Simulation summary

Task: estimate the r²SCAN result for rhombohedral K<sub>2</sub>Ta<sub>3</sub>WO<sub>12</sub> (space group R-3m).
Answer: DOS at E<sub>F</sub> with SOC 0.38 per eV per atom and cohesion energy calculated with SO coupling 6.33 eV atom⁻¹

Q: What does HSE06 give for trigonal CsRb<sub>3</sub>Os<sub>2</sub>O<sub>8</sub> (space group P-3m1)?
A: The max abs(m) in Os atomic spheres is 0.70 μ_B and the max abs(m) in O atomic spheres is 0.17 μ_B.

Q: What does r²SCAN give for monoclinic SrZnF<sub>4</sub> (space group P2<sub>1</sub>/c)?
A: The E<sub>f</sub> is -3.36 eV atom⁻¹.

Task: estimate the HSE06 result for the Te<sub>Cl</sub> defect (site 1 of 2) in tetragonal Rb<sub>4</sub>Cl<sub>3</sub>Br (space group I4/mmm) (site fraction 1/15).
Answer: length of lattice vector a 6.795 Å, unit-cell edge length c 13.58 Å, mean dopant–neighbour distance over the 6 closest atoms 3.570 Å and per-atom volume change ΔV/V<sub>0</sub> 2.157 %

Task: estimate the PBEsol result for La2AgGa (space group Fm-3m).
Answer: elastic tensor component C<sub>44</sub> 27.04 GPa, ν (Hill average) 0.373, polycrystalline P-wave velocity 3.286 km s⁻¹, v<sub>t</sub> (polycrystal) 1.478 km s⁻¹ and Debye temperature (elastic) 167.2 K

Task: estimate the HSE06 result for a (100)-oriented tetragonal Nb<sub>6</sub>MoRu surface (space group I4/mmm) (t<sub>film</sub> = 4.5 Å) (remark: doubtful: it includes the strain energy of another functional's geometry).
Answer: surface formation energy 2.64 J/m^2

Task: estimate the r²SCAN result for rhombohedral Ca<sub>4</sub>Ag<sub>2</sub>AuIn (space group R-3m).
Answer: first-neighbor distance r(Ca–Au) 3.07 Å, first-neighbor distance r(Ca–Ag) 3.12 Å and first-neighbor distance r(Ca–In) 3.25 Å

Task: estimate the PET-OMat-S (machine-learned potential) result for rhombohedral diiron triselenide (space group R-3c).
Answer: min. optical phonon freq. at Γ (imag. as negative) 108.4 cm-1

Task: estimate the r²SCAN+U result for orthorhombic ZnNiMnO(PO<sub>4</sub>)<sub>2</sub> (space group Pnma).
Answer: b-axis hole effective mass 2.8 m_0

Task: estimate the r²SCAN result for tetragonal VCuSb (space group P4/nmm).
Answer: ħω_p 3.91 eV, RMS Fermi velocity 3.97 ×10⁵ m/s, product of resistivity and mean free path 15.0 ×10⁻¹⁶ Ω m², lowest plasma frequency ω<sub>p</sub> 2.04 eV, plasma frequency along the direction where it is highest 4.56 eV and ρλ along the most favorable axis 11.7 ×10⁻¹⁶ Ω m²

Q: What does r²SCAN give for orthorhombic YAg<sub>6</sub>Al<sub>6</sub> (space group Immm)?
A: The average volume per atom is 17.6 Å³/atom.

Q: What does HSE06 + SOC give for n-type conduction in rhombohedral sodium acid fluoride (space group R-3m)?
A: The thermoelectric power (TEP) at 300 K with doping of 1e+18 per cubic centimetre is -433 uV/K, the thermoelectric power (TEP) at 300 K with doping of 1e+19 per cubic centimetre is -240 uV/K and the thermoelectric power (TEP) at 300 K with doping of 1e+20 per cubic centimetre is -83 uV/K.

Q: What does r²SCAN give for monoclinic Ti<sub>3</sub>CO (space group C2/c)?
A: The ħω_p is 2.06 eV, the RMS Fermi velocity is 1.78 ×10⁵ m/s, the product of resistivity and mean free path is 22.4 ×10⁻¹⁶ Ω m², the lowest plasma frequency ω<sub>p</sub> is 1.77 eV, the plasma frequency along the direction where it is highest is 2.27 eV and the ρλ along the most favorable axis is 19.4 ×10⁻¹⁶ Ω m².

Task: estimate the r²SCAN result for KAsOF4 (space group P21/c).
Answer: mean Bader charge on potassium atoms 0.93 e, mean Bader charge on arsenic atoms 3.11 e, mean Bader charge on oxygen atoms -1.17 e and mean Bader charge on fluorine atoms -0.71 e

Q: What does DD-RSH-CAM give for the V<sub>Bi</sub> defect in anti-Ruddlesden–Popper Ca<sub>4</sub>Bi<sub>2</sub>O?
A: The (2+/+) thermodynamic transition level above the valence band edge is 0.47 eV, the (2+/+) thermodynamic transition level below the conduction band edge is 1.08 eV, the (+/0) thermodynamic transition level above the valence band edge is 1.55 eV and the (+/0) thermodynamic transition level below the conduction band edge is 0.00 eV.

Task: estimate the r²SCAN result for cubic ScMgAl<sub>4</sub> (space group F-43m).
Answer: g(E<sub>F</sub>) 0.56 per eV per atom

Task: estimate the r²SCAN result for Sc3Ru2Ga (space group P4/mmm).
Answer: partial DOS of Sc 3d states at E<sub>F</sub> per eV and Sc atom 0.47, partial DOS of Ru 4d states at E<sub>F</sub> per eV and Ru atom 0.29, partial DOS of Ga 4s states at E<sub>F</sub> per eV and Ga atom 0.022 and partial DOS of Ga 4p states at E<sub>F</sub> per eV and Ga atom 0.34

Task: estimate the r²SCAN result for monoclinic MnAg<sub>2</sub>Au<sub>6</sub> (space group C2/m).
Answer: logarithmic volume derivative of the magnetic moment 0.21 and modulus of hydrostatic compression 135 GPa

Q: What does r²SCAN give for LiBiP2O7 (space group P21)?
A: The splitting of the top two valence bands is 0.01 eV.

Task: estimate the r²SCAN+D3(BJ)-ATM result for a 2D sheet of AsP.
Answer: VBM depth below vacuum 6.02 eV

Q: What does G₀W₀@r²SCAN give for szomolnokite (FeSO4·H2O) (space group C2/c) (start: r²SCAN)?
A: The r2SCAN+G0W0 band gap is 4.97 eV, the spin-conserving E<sub>g</sub>^dir (G0W0/r²SCAN) is 4.98 eV, the energy separation between spin-up and spin-down conduction band edges from one-shot GW on r2SCAN is 0.00 eV and the valence band edge spin splitting (G0W0 on r2SCAN) is 0.00 eV.

Q: What does r²SCAN+U give for KNiGa2(PO4)3·2H2O (space group C2/c)?
A: The highest phonon frequency ω<sub>max</sub> is 3584 cm-1, the highest LO phonon frequency at Γ is 3584 cm-1, the mean vibrational frequency is 667 cm-1, the Θ<sub>D</sub> from the first moment of the phonon DOS is 1280 K, the largest gap in the phonon spectrum is 1753 cm-1 and the zero-point vibrational energy is 124.1 meV/atom.

Task: estimate the HSE06 result for orthorhombic Hf<sub>3</sub>TiCr<sub>2</sub>Si<sub>4</sub> (space group Amm2) (under uniaxial strain of +2% in the [100] direction, other dimensions fixed).
Answer: D(E) averaged from about 0.2 eV below to about 0.2 eV above E<sub>F</sub> 0.321 states/eV per atom, strain-induced change in total energy 5.117 meV/atom and uniaxial stress σ (positive in tension) 5.164 GPa

Task: estimate the HSE06+D3(BJ) result for the Sn<sub>In</sub> defect (site 3 of 8) in monoclinic In<sub>4</sub>S<sub>3</sub>Se<sub>3</sub> (space group Pm) (site fraction 1/16).
Answer: calculated energy gap between occupied and unoccupied states 0.000 eV

Q: What does r²SCAN give for tetragonal Ca<sub>2</sub>PtZn<sub>3</sub>Ge<sub>4</sub> (space group P-4m2)?
A: The first-neighbor distance r(Zn–Ge) is 2.43 Å, the first-neighbor distance r(Pt–Ge) is 2.54 Å and the first-neighbor distance r(Ca–Ge) is 3.19 Å.

Q: What does r²SCAN give for monoclinic MgCd<sub>3</sub>S<sub>2</sub>Te<sub>2</sub> (space group Cm)?
A: The min. optical phonon freq. at Γ (imag. as negative) is 32.19 cm-1, the average ε<sub>∞</sub> is 6.034 and the static refractive index n(0) averaged over directions is 2.456.

Task: estimate the r²SCAN+rVV10 with HSE06 band edges result for a cubic MgS(100)/cubic GaSb(110) heterostructure.
Answer: valence band lineup (film measured from the substrate) -1.33 eV and conduction band lineup (film measured from the substrate) 1.89 eV

Q: What does r²SCAN+rVV10 give for rhombohedral Ag<sub>12</sub>CuAu<sub>3</sub>Te<sub>6</sub>S<sub>2</sub> (space group R32)?
A: The net magnetization is 0.00 Bohr magnetons per atom.

Q: What does r²SCAN give for monoclinic RbAu(N<sub>3</sub>)<sub>4</sub> (space group C2/c)?
A: The electron density-of-states effective mass is 6.3 m_0, the effective density of states in the conduction band at 300 K is 4e+20 cm^-3, the spacing of the two lowest CBs is 0.00 eV, the m<sub>h</sub>* is 7.1 m_0, the m<sub>h</sub>* (DOS) is 11 m_0 and the hole effective density of states (Nv) at 300 K is 8.8e+20 cm^-3.

Task: estimate the r²SCAN+rVV10 result for CaScTe2 (space group R-3m).
Answer: colour parameter L* 50, CIE 1976 a* coordinate -1, colour coordinate b* -10 and chroma C* 10

Q: What does r²SCAN+rVV10 give for As substituting for S (site 1 of 3) in In2S3 (space group I41/amd) (1 in 24)?
A: The ΔE<sub>sub</sub> is 2.50 eV.

Q: What does r²SCAN+rVV10 give for α-Ti<sub>2</sub>Se(110) grown on cubic AlP(110) (remark: this method failed a lab check: work of separation)?
A: The interfacial work of separation is 2.23 J/m^2.